First-principles data

* EuCu4P3 [P4/mmm]: DFT (r2SCAN) band centre from the Fermi level (filled shells, P 3p) -4.62 eV
* Hf2CBi2 [R-3m]: r²SCAN+rVV10 band centre from the Fermi level (filled shells, Bi 6p) -2.98 eV
* La3Mg2Sb6 [C2/m]: r²SCAN+rVV10 band centre from the Fermi level (filled shells, Sb 5p) -2.52 eV
* Ho5Ge3C [P63/mcm]: DFT (r2SCAN) band centre from the Fermi level (filled shells, C 2p) -1.75 eV
* ThCo2P2 [P4/nmm]: DFT (r2SCAN) band centre from the Fermi level (filled shells, P 3p) -4.53 eV
* MgIn12Bi7 [R-3]: r²SCAN+rVV10 band centre from the Fermi level (filled shells, Bi 6p) -2.66 eV
* Sn4SbTe2Se [P2/m]: r²SCAN+rVV10 band centre from the Fermi level (filled shells, Sb 5p) -2.91 eV, electrons per atom (filled shells, Te 5s) 1.8, band centre from the Fermi level (filled shells, Te 5s) -11.47 eV, electrons per atom (filled shells, Te 5p) 4.3, band centre from the Fermi level (filled shells, Te 5p) -3.01 eV, electrons per atom (filled shells, Se 4p) 4.5
* Y3HfSb5 [P63/mcm]: r²SCAN+rVV10 band centre from the Fermi level (filled shells, Sb 5p) -2.83 eV
* KRhPu2S4 [Cmcm]: DFT (r2SCAN) band centre from the Fermi level (filled shells, Pu 5f) -1.13 eV, electrons per atom (filled shells, S 3p) 4.5, band centre from the Fermi level (filled shells, S 3p) -3.69 eV
* CuInCr4Te8 [F-43m]: r²SCAN+rVV10 band centre from the Fermi level (filled shells, Cr 3d) -2.46 eV, electrons per atom (filled shells, Te 5s) 1.8, band centre from the Fermi level (filled shells, Te 5s) -11.49 eV, electrons per atom (filled shells, Te 5p) 4.5, band centre from the Fermi level (filled shells, Te 5p) -3.10 eV
* KCe2S6 [Immm]: r²SCAN+rVV10 band centre from the Fermi level (filled shells, S 3p) -3.24 eV
* BaLa2Te3 [P-3m1]: r²SCAN+rVV10 band centre from the Fermi level (filled shells, Te 5s) -12.02 eV, electrons per atom (filled shells, Te 5p) 4.7, band centre from the Fermi level (filled shells, Te 5p) -3.75 eV
* EuRu2P2 [I4/mmm]: DFT (r2SCAN) band centre from the Fermi level (filled shells, P 3p) -4.83 eV
* La6GeAs2Te3 [C2/m]: r²SCAN+rVV10 band centre from the Fermi level (filled shells, Te 5s) -11.85 eV, electrons per atom (filled shells, Te 5p) 4.4, band centre from the Fermi level (filled shells, Te 5p) -3.58 eV
* Y8PtP3Te4 [R-3m]: r²SCAN+rVV10 band centre from the Fermi level (filled shells, Te 5s) -12.23 eV, electrons per atom (filled shells, Te 5p) 4.6, band centre from the Fermi level (filled shells, Te 5p) -3.82 eV
* USbTe [P4/nmm]: r²SCAN+rVV10 band centre from the Fermi level (filled shells, Sb 5p) -2.98 eV, electrons per atom (filled shells, Te 5s) 1.6, band centre from the Fermi level (filled shells, Te 5s) -11.29 eV, electrons per atom (filled shells, Te 5p) 4.3, band centre from the Fermi level (filled shells, Te 5p) -2.97 eV